First-principles data

r2SCAN meta-GGA predicts that ScLa₂Ge₂ (Immm) has a density of states at the Fermi energy of 0.43 per eV per atom.

r²SCAN+rVV10 predicts that the Pb (110)/KLaS₂ (101̄4) interface (remark: this method failed a lab check: work of separation) has a work of interfacial separation of 0.42 J/m².

r2SCAN meta-GGA gives ZrBi₂SrO₆ (R3) an energy spacing of the two uppermost valence bands of 0.20 eV.

r2SCAN meta-GGA predicts that the (111) surface of Ni2Zn3Ge (Fd-3m) (no spin) has a surface energy per unit area of 1.43 J/m².

HSE06 hybrid DFT gives a F_{O}-Sn_{Zn} pair in B4 ZnO (remark: shallow levels aren't counted) a highest thermodynamically stable charge state of 3 e and a lowest stable net charge of 1 e.

CHGNet 0.3.0 (machine-learned potential) gives Ba3NiNb2O9 (P-3m1) (-2.25% uniaxial strain along [11-20]) an energy relative to the unstrained structure of 3.524 meV per atom and a uniaxial normal stress (compression negative) of -3.576 GPa.

r²SCAN+U gives the random-alloy phase of CaMo₀.₅Fe₀.₅O₃ (Pnma) an average volume per atom of 11.6 A^3/atom.

r2SCAN meta-GGA predicts that Ni7ZnAs2 (I4/mmm) has an absolute value of eQV_zz/h at the arsenic nucleus of 1.16 MHz and a highest ν_NQR(As) of 0.580 MHz.